DFT results

formula & symmetry & system & theory & remark & result \\
\hline
AgCo & R-3m, #166 & under biaxial strain of +1.6% in the (0001) plane, other dimensions fixed & PBEsol+DMFT & - & largest paramagnetic-state d-shell local moment at long times 1.598 μ_B; largest instantaneous d-electron local moment 1.856 μ_B \\
BaYCuS3 & Cmcm & electrons & r²SCAN + spin-orbit coupling & - & thermopower S with 1e+18 carriers/cm³ at room temperature -441 μV K⁻¹; thermopower S with 1e+19 carriers/cm³ at room temperature -247 μV K⁻¹; thermopower S with 1e+20 carriers/cm³ at room temperature -89 μV K⁻¹ \\
PuAgNaCl6 & P-31c, #163 & - & r²SCAN+rVV10 & - & electron band mass 29.00 m_0 \\
Ag2N4H12SO4 & P-421c, #114 & - & r²SCAN+rVV10 & - & phonon free energy Fph(50 K) 210 meV/atom; phonon free energy Fph(100 K) 208 meV/atom; phonon free energy Fph(200 K) 200 meV/atom; phonon free energy Fph(298 K) 188 meV/atom; phonon free energy Fph(600 K) 127 meV/atom; phonon free energy Fph(1000 K) 9 meV/atom \\
Na3SH & Pm-3m, #221 & - & LDA & - & VRH shear modulus G 26.91 GPa; polycrystalline Young's modulus (Hill) 64.67 GPa; C11 77.01 GPa; C12 15.67 GPa; C44 24.66 GPa \\
CsCl-type TlY & - & - & r2SCAN & - & volume-specific absorption cross-section σ_abs/V of a small sphere in H₂O (400–700 nm) 16 μm²/μm³; volume-specific absorption cross-section σ_abs/V of a small sphere in H₂O (700–1350 nm) 4.3 μm²/μm³ \\
(001)-oriented Ga2Lu surface & Imma, #74 & Lu-terminated, with 2 Ga beneath & r2SCAN & - & γ_surf 1.21 J/m² \\
ordered Hf0.3Zr0.7 & Immm, #71 & - & r2SCAN & - & CIELAB lightness L* 80; color coordinate a* 1; color parameter b* 2; colour coordinate C* (CIELAB) 2 \\
MgLa2SnO6 & R-3 & - & DSH & - & calculated minimum direct energy gap 7.133 eV \\
LuCsSe2 & R-3m, #166 & absolute temperature 300 K & r²SCAN+rVV10 & - & median phonon mean free path for heat conduction 19 nm; median vg of heat-carrying phonons 1.6 km/s; median lifetime of heat-carrying phonons 12 ps \\
NbIr & P4/mmm & +1% uniaxial strain along [001] & SCAN & - & near-Fermi-level density of states (DOS, window half-width ≈ 0.2 eV) 0.776 states/eV per atom; average Fermi velocity 6.431 10⁵ m/s \\
PZT 50/50 (Pb2ZrTiO6) & R3m, #160 & Ru in an interstitial position (Ru_i) & DD-RSH-CAM & further charges may be stable & (0/+) defect level above the top of the valence band 3.11 eV; (0/+) defect level below the bottom of the conduction band 1.24 eV \\
ScPdAgGa & F-43m & - & r2SCAN & - & λ_dip (reflectance) 480 nm; reflectivity at the dip 33 % \\
RhCr5 & Cmmm, #65 & - & r2SCAN & - & formation energy from the elements 0.00 eV per atom \\
PuBeKSe3 & P21/m, #11 & - & r²SCAN+rVV10 & - & VBM-referenced center of mass of the occupied Se 4p partial DOS -2.81 eV \\
ScP5 & P21/m & at 600 K & r2SCAN & - & ω at 50% κph accumulation (100 nm grains) 102 cm⁻¹; ω at 90% κph accumulation (100 nm grains) 201 cm⁻¹ \\
Zn6ZrHfY4 & C2/m, #12 & - & HSE06 & - & volume 21.3 Å3/atom \\
Ca2AgSi3 & Fmmm & electrons & HSE06 + spin-orbit coupling & - & thermopower S with 1e+18 carriers/cm³ at room temperature -3 μV K⁻¹; thermopower S with 1e+19 carriers/cm³ at room temperature -3 μV K⁻¹; thermopower S with 1e+20 carriers/cm³ at room temperature -3 μV K⁻¹; thermopower S with 1e+21 carriers/cm³ at room temperature -3 μV K⁻¹ \\
CeNiBeP2 & I-4m2 & - & r2SCAN & - & energy above the convex hull 40 meV/atom; atomization energy per atom 4.80 eV per atom; mass per unit volume 5.85 g/cm³ \\
Rb2InBr3 & C2/c & - & HSE06 & - & calculated Eg 3.70 eV \\
(100)-oriented chalcopyrite silver indium telluride surface & - & - & r²SCAN+rVV10 & perhaps lowered by a distortion & γ_surf 0.46 J/m² \\
glassy In23.8Zn20.3O55.9 & - & - & r²SCAN+rVV10 & a learned potential made the glass & minimum thermal conductivity κ_min at room temperature from the Cahill model 0.88 W/(m K); high-T Cahill-Watson-Pohl minimum thermal conductivity 0.98 W/(m K); longitudinal acoustic velocity 4.85 km/s; transverse sound velocity 2.40 km/s \\
Ga2La2Ge & C2/m, #12 & - & r2SCAN & - & calculated Eg 0.00 eV \\
indium oxybromide (InOBr) & Pmmn, #59 & absolute temperature 300 K & r²SCAN+rVV10 & - & ω at 50% κph accumulation (100 nm grains) 81 cm⁻¹; ω at 90% κph accumulation (100 nm grains) 348 cm⁻¹ \\
BaNiSi & P4/nmm & - & r²SCAN+rVV10 & - & resistivity–mean free path product along the worst axis 70.0 ×10⁻¹⁶ Ω m² \\
In2SrP2 & P63/mmc, #194 & O incorporated on the P sublattice (O_P), at the defect's most favorable μ limit & r²SCAN+rVV10 with HSE06 band edges & - & formation energy with the Fermi level at midgap 2.10 eV \\
InLiCs2Cl6 & R-3m, #166 & - & r²SCAN+rVV10 shifted to the HSE06 gap & - & static refractive index n(0) 1.74; ε∞ 3.02; n(589 nm) 1.76; long-wavelength birefringence 0.004; 589 nm birefringence 0.005; Abbe value 42 \\
Be3Cd4Si3O12Te & P-43n, #218 & - & r2SCAN & - & largest component of the Pockels tensor 2.04 pm/V; maximum n³r 12.8 pm/V; highest n³r normalized by the relative permittivity in the field direction 1.60 pm/V; real part of the refractive index 1.845 \\
BaBi2O4 & R-3m & - & HSE06+D3 & - & volume 19.8 Å3/atom \\
alpha-titanium aluminum carbide 312 & - & Pt in dilute solid solution & r2SCAN & it replaces Al; with a chemical potential of -0.78 eV for the replaced atom & impurity solution energy relative to its pure element -1.09 eV \\
Aurivillius-phase SBT & Cmc21, #36 & vanadium incorporated on the Ta sublattice & r²SCAN with HSE06 band edges & further charges may be stable & unpaired electron number in the q = +2 state 0.00; unpaired electron number in the q = 0 state 0.00; unpaired electron number in the q = -1 state 1; unpaired electron number in the q = -2 state 2 \\
cuprous selenide (Cu2Se) & C2/m, #12 & - & r²SCAN+rVV10 & - & unscreened plasma frequency 1.84 eV; root-mean-square Fermi velocity 3.95 ×10⁵ m/s; resistivity–mean free path product (ρλ) 60.3 ×10⁻¹⁶ Ω m²; minimum plasma energy ħω_p 1.16 eV; largest principal plasma frequency 2.24 eV; figure of merit ρλ along the optimal transport axis 40.2 ×10⁻¹⁶ Ω m² \\